Calculated properties

compound; space group; method; effective mass of conduction electrons within the a–b plane [m_e]; electron effective mass along the c axis [m_e]
CsAs₄O₆I; P6/mmm, #191; r2SCAN+rVV10; 0.34; 1.1